{"compound": "TaP", "space_group": "P-6m2", "method": "PET-OMAD-S (machine-learned potential)", "shear modulus (Hill average) [GPa]": 112.7, "Young's modulus (Hill average) [GPa]": 284.2, "elastic constant C11 [GPa]": 268.7, "elastic constant C12 [GPa]": 118.5, "elastic constant C13 [GPa]": 167.5, "elastic constant C33 [GPa]": 405.1}
{"compound": "double perovskite Ba2ZnMoO6", "method": "r²SCAN", "formation energy [eV/atom]": -2.59}
{"compound": "BaAg2As2", "space_group": "I4/mmm", "method": "PBEsol", "resistivity times mean free path, ρλ (along c) [10⁻¹⁶ Ω m²]": 16.98}
{"compound": "Li2MgSnS4", "space_group": "P4122", "method": "r²SCAN", "volume [Å³/atom]": 18.0}
{"compound": "PdHfTe2", "space_group": "P3m1", "method": "r²SCAN", "electronic permittivity": 11.08}
{"compound": "alpha-Tl", "method": "r²SCAN", "density of states within about 0.2 eV of the Fermi level [states/eV per atom]": 0.408, "mean Fermi velocity [10⁵ m/s]": 11.70}
{"compound": "PbF2", "space_group": "P4/nmm", "method": "PBE0", "net magnetic moment [μB/atom]": 0.00}
{"compound": "TiMoTe4", "space_group": "Pmn21", "system": "freestanding sheet, 1L", "method": "r²SCAN+D3(BJ)", "cleavage energy [J/m2]": 0.57}